When LiVO3·H2O (space group P21/m) is calculated with r2SCAN+rVV10, the magnetic moment is 0.00 μB/formula unit.
We ran rev-vdW-DF2 on BiI3-type ferric chloride (remark: not the ground state) and found that its magnetic moment is 4.99 μB/formula unit.